DFT results

compound	space group	case	method	remark	result
hexagonal Zn3CuTa2	P6_3/mmc	-	r2SCAN	-	electric field gradient V_zz at Ta 2.00 ×10²¹ V/m²; EFG asymmetry (Ta) 0.00; magnitude of e²qQ/h at the Ta site 153 MHz; highest pure quadrupole resonance frequency of tantalum 32.9 MHz; electric field gradient V_zz at Cu 2.87 ×10²¹ V/m²; EFG asymmetry (Cu) 0.00
triclinic C26H18Mn4N20O10	P-1	-	r2SCAN+rVV10	-	current spin polarisation P 93 %
orthorhombic ScNiCsF6	Imma	-	r2SCAN+U	-	F 2p electron count per atom (filled states) 5.7; F 2p-band center vs. VBM (occupied states) -3.33 eV
monoclinic ordered Cs0.5K0.5AuCl4	C2	1 + 1 superlattice	DD-PBE0	-	calculated energy gap 4.72 eV
monoclinic CoLa2GeN	P2_1/m	-	r2SCAN	-	free-carrier plasma frequency 2.11 eV; Fermi-surface rms average of v_F 2.63 ×10⁵ m/s; figure of merit ρ_0λ 33.0 ×10⁻¹⁶ Ω m²; minimum unscreened plasma frequency 1.27 eV; Drude plasma energy (maximum over directions) 3.14 eV; ρλ product along the best axis 17.0 ×10⁻¹⁶ Ω m²
monoclinic CuBa2F7	C2/c	-	r2SCAN	-	convex hull distance ΔE_hull 121 meV/atom; cohesive energy 4.54 eV atom⁻¹; mass per unit volume 4.96 g/cm³
orthorhombic Ir3Ni3Ti2	Pmmm	-	r2SCAN	-	DOS at E_F 0.53 per eV per atom
SrCaZn2Ge2	P-3m1	-	r2SCAN	-	optical reflectivity R at 450 nm 47 %; optical reflectivity R at 550 nm 57 %; optical reflectivity R at 633 nm 58 %; optical reflectivity R at 650 nm 57 %
monoclinic OsBa2N4	P2_1/m	-	r2SCAN shifted to the HSE06 gap	-	real part of the refractive index for E ∥ b at 589 nm 2.43; 589 nm refractive index for polarization 35° off the c-axis 2.45; refractive index at 589 nm for light polarized at 17° to a 2.49
post-aragonite strontium carbonate	-	-	r2SCAN	doubtful	average electron effective mass 2.56 m0
gamma-MnS	P63mc	-	r2SCAN and HSE06	-	ν of the strongest IR band 285 cm-1; intensity of the strongest infrared line 338 km/mol; infrared intensity sum 527 km/mol; highest polar longitudinal optical phonon frequency 350 cm-1
orthorhombic ordered Ag2Te0.5Se0.5	Amm2	-	r2SCAN	-	second-order elastic constant C44 12.9 GPa; second-order elastic constant C55 24.7 GPa; second-order elastic constant C66 12.1 GPa
cubic Rh3W	Pm-3m	-	LDA	-	wavenumber of the lowest-lying optical phonon at the Brillouin zone centre (negative if imaginary) 105.9 cm-1
L21 InPd2Gd	-	-	r2SCAN	-	wavelength of the dip in R(λ) 470 nm; reflectance at the dip minimum 22 %
Cs2CaBr4	I4/mmm	-	r2SCAN+rVV10	-	in-plane (ab) hole effective mass 7.7 m0; effective mass of holes in the c direction 3.5 m0
monoclinic BeRb2O2	C2/m	-	r2SCAN	-	average electron effective mass 0.47 m0